K$_{2}$RbPS$_{4}$ [I$\bar{4}$2m]
functional: PBEsol
computed band gap E$_{g}$: 2.56 eV

K$_{3}$B$_{6}$O$_{10}$Br [R3m]
functional: r2SCAN+rVV10
crystal density: 2.73 g/cm^3
energy above the lowest-energy combination of other phases: -12 meV/atom
atomization energy per atom: 6.10 eV/atom

LaPt3Si [P4mm], (110) surface
functional: r²SCAN
WF: 3.79 eV

Ni5RuRh6 [Cmmm]
functional: r²SCAN
minimum Ni–Rh interatomic distance: 2.58 Å
minimum Ru–Rh interatomic distance: 2.61 Å

Hf2ZrNiPd3As4 [Pm]
functional: r²SCAN
Hf 5d partial density of states at the Fermi level per eV per Hf atom: 0.18
Zr 4d partial density of states at the Fermi level per eV per Zr atom: 0.28
Ni 3d partial density of states at the Fermi level per eV per Ni atom: 0.17
Pd 4d partial density of states at the Fermi level per eV per Pd atom: 0.061
As 4s partial density of states at the Fermi level per eV per As atom: 0.004
As 4p partial density of states at the Fermi level per eV per As atom: 0.062

vaterite CaCO3 [C2/c]
functional: r²SCAN
Pugh ratio (K/G): 2.81
compressional wave velocity: 6.31 km s⁻¹
shear-wave speed c$_{s}$: 3.10 km s⁻¹
Debye-averaged speed of sound: 3.48 km s⁻¹
Debye temperature: 446 K
amorphous limit of the lattice thermal conductivity: 1.3 W m-1 K-1
expt.: CaCO3 (calcite, R-3c): longitudinal speed of sound 6600 m/s (average for the mineral), transverse speed of sound 3.436 km/s, Debye temperature 494.5 K (single crystal, 298 K, from elastic constants, Hill average from single-crystal elastic constants, ultrasonic pulse)

Cs$_{6}$Cr$_{2}$O$_{7}$ [P2$_{1}$/c]
functional: r2SCAN+U
bandgap pressure coefficient α$_{P}$: -1.5 meV/GPa
computed change in band gap per unit volumetric strain: 0.05 eV
computed volume deformation potential of the minimum direct band gap: 0.05 eV
logarithmic derivative of the magnetic moment with respect to volume: 0.10
bulk modulus under hydrostatic loading: 33.3 GPa

TaNbIr$_{6}$ [P$\bar{3}$m1], (2+2) SL
functional: r²SCAN
average volume per atom: 14.9 Å³/atom

HgHfO$_{3}$ [P$\bar{1}$]
functional: HSE06
average volume per atom: 15.2 Å³/atom

C$_{16}$H$_{20}$Cu$_{2}$MgN$_{2}$O$_{22}$ [P$\bar{1}$]
functional: HSE06
computed direct band gap: 3.62 eV

amorphous (ZrO$_{2}$)$_{0.773}$(Y$_{2}$O$_{3}$)$_{0.227}$
functional: r²SCAN
remark: a learned potential made the glass
ε$_{s}$: 23.109

Ag$_{2}$BeSnS$_{4}$ [I$\bar{4}$2m], absolute temperature 300 K
functional: r²SCAN
50% quantile of the κ$_{L}$-weighted phonon frequency distribution for a 100 nm grain size: 67 cm-1
90% quantile of the κ$_{L}$-weighted phonon frequency distribution for a 100 nm grain size: 247 cm-1

PbN3Cl [P21/m], uniaxial strain ∥ [001]: +0.8%
functional: HSE06
computed minimum direct band gap: 3.860 eV

Ca$_{4}$N$_{2}$ClI [R$\bar{3}$m], biaxially strained by -1.2% in the (11$\bar{2}$0) plane
functional: HSE06
average volume per atom: 20.5 Å³/atom

Ca$_{3}$Au$_{7}$Si$_{4}$ [C2/m]
functional: r²SCAN
5d orbital population per Au atom (occupied states): 9.7
occupied Au 5d band center relative to the Fermi level: -5.18 eV
3p orbital population per Si atom (occupied states): 3.4
occupied Si 3p band center relative to the Fermi level: -3.50 eV

monoclinic ZrO$_{2}$, Nb–Mg defect pair (Nb$_\text{Zr}$–Mg$_\text{Zr}$)
functional: PBE0
binding energy for (Mg$_\text{Zr}$-Nb$_\text{Zr}$)′ formed from Mg$_\text{Zr}$′′ + Nb$_\text{Zr}^{•}$ (isolated defects minus complex): 0.55 eV
binding energy for (Mg$_\text{Zr}$-Nb$_\text{Zr}$)′′ formed from Mg$_\text{Zr}$′′ + Nb$_\text{Zr}^{×}$ (isolated defects minus complex): 0.10 eV
binding energy for (Mg$_\text{Zr}$-Nb$_\text{Zr}$)′′′ formed from Mg$_\text{Zr}$′′ + Nb$_\text{Zr}$′ (isolated defects minus complex): -0.30 eV

TlLuTe$_{2}$(10$\bar{1}$7) [R$\bar{3}$m]
functional: r2SCAN+rVV10
surface energy σ: 0.44 J/m^2

Sr$_{3}$Mg$_{2}$Al$_{7}$ [R$\bar{3}$m]
functional: r²SCAN
wavelength of the dip in reflectivity: 620 nm
reflectivity at the dip: 62 %

Cs$_{4}$PoSe [P4/mmm]
functional: r2SCAN shifted to the HSE06 gap+SOC
real part of the refractive index at 589 nm with the electric field perpendicular to c: 2.16
n$_{c}$(589 nm): 2.22

amorphous Sb$_{49}$Te$_{29}$Se$_{22}$ (at.%)
functional: r2SCAN+rVV10
remark: a learned potential made the glass
volumetric mass density: 5.74 g/cm^3

Y$_{2}$Mg$_{2}$Pd$_{3}$ [C2/m]
functional: r²SCAN
imaginary part of the dielectric constant due to interband transitions at 0.5 eV: 79
imaginary part of the dielectric constant due to interband transitions at 0.75 eV: 55
imaginary part of the dielectric constant due to interband transitions at 1 eV: 39
imaginary part of the dielectric constant due to interband transitions at 1.25 eV: 24
imaginary part of the dielectric constant due to interband transitions at 1.5 eV: 17
imaginary part of the dielectric constant due to interband transitions at 2 eV: 10

CaW$_{2}$B$_{6}$ [Immm]
functional: r²SCAN
Drude plasma energy ħΩ_p: 4.60 eV
rms electron group velocity at E$_{F}$: 5.41 ×10⁵ m/s
resistivity–mean free path product (ρλ): 13.4 ×10⁻¹⁶ Ω m²
lowest plasma frequency ω$_{p}$: 4.11 eV
ħω_p (max): 5.15 eV
electrical resistivity times electron mean free path (ρ·λ) for transport along the best axis: 10.6 ×10⁻¹⁶ Ω m²

MnH10C8O12 [P-1]
functional: r2SCAN+U+rVV10
magnetization: 0.20 T

CaAg2Ga6 [Immm]
functional: r²SCAN
imaginary part of the dielectric constant due to interband transitions at 3 eV: 20
imaginary part of the dielectric constant due to interband transitions at 5 eV: 4.5

TlSc$_{2}$F$_{7}$ [Cmmm]
functional: r²SCAN
energy above the hull (EAH): 0.0 meV/atom
atomization energy per atom: 5.45 eV/atom
crystal density: 4.95 g/cm^3
formation enthalpy with spin-orbit coupling: -3.800 eV/atom

Sn$_{2}$Ge$_{2}$SeTe$_{3}$ [I4/mmm]
functional: PET-OMAD-S (machine-learned potential)
bulk elastic modulus: 50 GPa

Rb$_{2}$LiPbF$_{6}$ [R$\bar{3}$m]
functional: r²SCAN
EFG V$_{zz}$ (Li): 0.36 ×10²¹ V/m²
EFG asymmetry (Li): 0.00
unsigned quadrupole coupling constant (QCC) of Li: 0.351 MHz
highest-frequency Li NQR line: 0.175 MHz

Ti8Sn2Bi [C2/m]
functional: r²SCAN
remark: metallic, and in good metals electrons carry most of the heat
Pugh ratio (K/G): 2.17
compressional wave velocity: 4.99 km s⁻¹
shear-wave speed c$_{s}$: 2.67 km s⁻¹
Debye-averaged speed of sound: 2.98 km s⁻¹
Debye temperature: 334 K
amorphous limit of the lattice thermal conductivity: 0.82 W m-1 K-1

RaLaCoIrO6 [P1]
functional: r2SCAN+U
m$_{e}$* (DOS): 4.1 mₑ
CB effective density of states at 300 K: 2.1e+20 cm^-3
energy distance to the next-lowest conduction band with the same spin orientation: 0.05 eV
hole effective mass m$_{h}$*: 6.3 mₑ
valence-band density-of-states effective mass: 6.0 mₑ
VB effective density of states at 300 K: 3.7e+20 cm^-3

Ti$_{3}$Ag$_{2}$Al [P4/mmm]
functional: MACE-MPA-0 (machine-learned potential)
average volume per atom: 16.9 Å³/atom

Ba$_{2}$Eu$_{2}$Cu$_{2}$Ti$_{2}$O$_{11}$ [P4/mmm]
functional: r2SCAN+U
5p orbital population per Ba atom (occupied states): 5.9
occupied Ba 5p band center relative to the Fermi level: -11.00 eV
5d orbital population per Eu atom (occupied states): 1.1
occupied Eu 5d band center relative to the Fermi level: -3.15 eV
4f orbital population per Eu atom (occupied states): 6.3
occupied Eu 4f band center relative to the Fermi level: -0.96 eV

pseudobrookite-type Ga$_{2}$TiO$_{5}$
functional: HSE06
computed band gap E$_{g}$: 4.63 eV